RbCaNdCl6 (P-31c) | r2SCAN+rVV10 | electron DOS effective mass: 13 m_e | conduction band effective density of states N$_c$ at 300 K: 1.1e+21 per cm³ | ΔE to next CB: 0.00 eV | m$_h$: 5.7 m_e | m$_h$* (DOS): 12 m_e | effective DOS N$_v$ (T = 300 K): 1.1e+21 per cm³
trigonal CaGeF$_6$ (P312, trigonal) | r²SCAN | electron DOS effective mass: 0.68 m_e | conduction band effective density of states N$_c$ at 300 K: 1.4e+19 per cm³ | ΔE to next CB: 2.78 eV | energy offset between the first and second valence bands: 0.00 eV
monoclinic ordered CuTe$_{0.5}$S$_{1.5}$ (Cc, monoclinic) | r²SCAN | electron DOS effective mass: 1.1 m_e | conduction band effective density of states N$_c$ at 300 K: 2.8e+19 per cm³ | ΔE to next CB: 0.21 eV | m$_h$: 1.5 m_e | m$_h$* (DOS): 2.2 m_e | effective DOS N$_v$ (T = 300 K): 8.1e+19 per cm³
CuNi2SbO6 (R3) | r2SCAN+U | electron DOS effective mass: 17 m_e | conduction band effective density of states N$_c$ at 300 K: 1.7e+21 per cm³ | E(next same-spin CB) − E(lowest CB): 0.07 eV | m$_h$: 9.3 m_e | m$_h$* (DOS): 15 m_e | effective DOS N$_v$ (T = 300 K): 1.4e+21 per cm³
orthorhombic Co$_2$O$_3$ (Pbcn, orthorhombic) | r2SCAN+U | electron DOS effective mass: 5.5 m_e | conduction band effective density of states N$_c$ at 300 K: 3.2e+20 per cm³ | ΔE to next CB: 0.00 eV | m$_h$: 4.3 m_e | m$_h$* (DOS): 11 m_e | effective DOS N$_v$ (T = 300 K): 9.1e+20 per cm³
KSbOSe (Cc) | r2SCAN+rVV10 | electron DOS effective mass: 0.66 m_e | conduction band effective density of states N$_c$ at 300 K: 1.3e+19 per cm³ | ΔE to next CB: 0.43 eV | m$_h$: 1.1 m_e | m$_h$* (DOS): 2.4 m_e | effective DOS N$_v$ (T = 300 K): 9.5e+19 per cm³
C7H4N3OTl (P21/c) | r2SCAN+rVV10 | electron DOS effective mass: 4.9 m_e | conduction band effective density of states N$_c$ at 300 K: 2.7e+20 per cm³ | ΔE to next CB: 0.00 eV | m$_h$: 4.8 m_e | m$_h$* (DOS): 5.8 m_e | effective DOS N$_v$ (T = 300 K): 3.5e+20 per cm³
NiHfCl6 (P-31c) | r2SCAN+U+rVV10 | electron DOS effective mass: 28 m_e | conduction band effective density of states N$_c$ at 300 K: 3.7e+21 per cm³ | E(next same-spin CB) − E(lowest CB): 0.00 eV | m$_h$: 7.7 m_e | m$_h$* (DOS): 15 m_e | effective DOS N$_v$ (T = 300 K): 1.5e+21 per cm³